Simulation summary

Formula; Symmetry; System; Theory; Remark; Result; expt.
(001) m-zirconia surface; -; slab thickness = 7.8 Å; GGA-PBE; -; computed energy band gap 3.82 eV; bulk ZrO2 (monoclinic, P21/c): band gap 5.83 eV (direct)
MgTeCl₆; R3; -; r2SCAN+rVV10 with independent particles and G0W0's gap, where absorption reaches 1 per μm; by direct transitions alone, 0.06 eV above the indirect gap; absorption onset (α = 1 μm⁻¹) 5.02 eV; -